Crystal  Space group  Method  Result  lab value
ferric chloride  R-3c  r²SCAN+U+rVV10 fit to orders  magnon bandwidth by the fit to orders 49 meV; Curie-Weiss temperature by the fit to orders -574 K; magnon speed by the fit to orders 19.3 km/s  FeCl3 (R-3): Curie-Weiss temperature = -11.5 K
NaCr5Se8  C2/m  r²SCAN fit to orders  magnon bandwidth by the fit to orders 70 meV; Curie-Weiss temperature by the fit to orders 234 K; spin-wave stiffness by the fit to orders 78 meV Å²  -
rutile manganese(II) fluoride  P42/mnm  r²SCAN+rVV10 fit to orders  magnon bandwidth by the fit to orders 14 meV; Curie-Weiss temperature by the fit to orders -138 K; magnon speed by the fit to orders 5.0 km/s  Curie-Weiss temperature = -82 K (body-centred tetragonal)
AgCoF3 perovskite  -  r²SCAN+U fit to orders  magnon bandwidth by the fit to orders 37 meV; Curie-Weiss temperature by the fit to orders -233 K; magnon speed by the fit to orders 13.1 km/s; mean-field Néel temperature by the fit to orders 217 K  -